Within HISS, Cs2Sr2AsSb (P4mm) is found to have a calculated largest energy gap near the Fermi level of 1.996 eV and a calculated energy of the lowest unoccupied state relative to the highest occupied state of 1.996 eV.